Task: estimate the DFT (LDA) result for calcium tin oxide (CaSnO$_3$) (space group P4/mbm, tetragonal).
Answer: cell volume 121.0 Å³, number of formula units Z 2 and volume per atom 12.10 Å³